Computed values

Task: estimate the DFT (PBEsol) result for the Ni-Al compound Ni$_3$Al$_7$ in Im$\bar{3}$m.
Answer: net magnetic moment 0.00 μB per formula unit

Task: estimate the r²SCAN+rVV10 result for GeTe$_2$ in Ibam.
Answer: net magnetic moment 0.00 μB per formula unit

Task: estimate the r²SCAN+rVV10 result for platinum sulfide (Pt$_5$S$_4$) in P2$_1$/c.
Answer: net magnetic moment 0.00 μB per formula unit

Task: estimate the r²SCAN+U result for CuNiHfO4 in P2/c.
Answer: net magnetic moment 0.00 μB per formula unit

Task: estimate the DFT (r2SCAN) result for V$_2$NbBi$_2$Cs$_3$O$_{12}$ in C2/c.
Answer: net magnetic moment 0.00 μB per formula unit

Task: estimate the r²SCAN+U result for magnesium zinc vanadium oxide (Mg$_{14}$ZnVO$_{16}$) in P4/mmm.
Answer: net magnetic moment 0.00 μB per formula unit

Q: What does vdW-DF-cx give for Mn2Al3Si2 in Cm?
A: The net magnetic moment is 0.21 μB per formula unit.

Task: estimate the DFT (PBEsol) result for the Pt-Ni-Ag compound Pt$_2$NiAg in P4/mmm.
Answer: net magnetic moment 1.29 μB per formula unit

Q: What does r²SCAN+rVV10 give for α-IrLi$_2$O$_3$ in C2/m?
A: The net magnetic moment is 0.00 μB per formula unit.

Q: What does DFT (r2SCAN) give for rubidium zinc tin oxide (Rb$_2$ZnSnO$_4$) in Pca2$_1$?
A: The net magnetic moment is 0.00 μB per formula unit.

Task: estimate the r²SCAN+U result for strontium actinium iron oxide (SrAc$_3$Fe$_4$O$_{12}$) in Amm2.
Answer: net magnetic moment 0.00 μB per formula unit

Task: estimate the DFT (r2SCAN) result for titanite-type MnSi$_2$O$_5$.
Answer: net magnetic moment 0.00 μB per formula unit